Simulation summary

CaGa4O7 (C2/c) | a search for surface states (r2SCAN) (remark: may differ on a face or cut of like energy) | computed reach of empty surface states into the gap 0.00 eV | computed reach of filled surface states into the gap 0.46 eV | computed part of the gap that surface states fill 0.46 eV